Na4Pa3O10 (No. 139)
functional: r²SCAN
convex hull distance ΔE_hull: 165 meV atom⁻¹
cohesive energy: 5.97 eV per atom
total DOS at the Fermi energy: 0.45 per eV per atom
Sommerfeld parameter γ from the bare DOS at E_F: 17.9 mJ/(mol K²)
mass density: 5.67 g cm⁻³
E_form (SOC): -2.960 eV per atom

Li4PaNp3S8 (No. 166)
functional: r²SCAN
convex hull distance ΔE_hull: 42 meV atom⁻¹
cohesive energy: 4.93 eV per atom
total DOS at the Fermi energy: 0.22 per eV per atom
Sommerfeld parameter γ from the bare DOS at E_F: 8.3 mJ/(mol K²)
mass density: 5.99 g cm⁻³
E_form (SOC): -1.811 eV per atom

YMn12C6 (R-3m)
functional: r²SCAN
convex hull distance ΔE_hull: 158 meV atom⁻¹
cohesive energy: 4.64 eV per atom
total DOS at the Fermi energy: 0.39 per eV per atom
Sommerfeld parameter γ from the bare DOS at E_F: 17.5 mJ/(mol K²)
mass density: 7.03 g cm⁻³

Pd3In7 (No. 229)
functional: r²SCAN
phonon entropy S_ph(50 K): 73 J/(mol K)
phonon entropy S_ph(100 K): 189 J/(mol K)
phonon entropy S_ph(200 K): 342 J/(mol K)
phonon entropy S_ph(298 K): 438 J/(mol K)
phonon entropy S_ph(600 K): 610 J/(mol K)
phonon entropy S_ph(1000 K): 737 J/(mol K)